formula  symmetry  functional  formation energy [eV per atom]
Ca2HfGeO6  I4/m  MACE-MPA-0 (machine-learned potential)  -2.96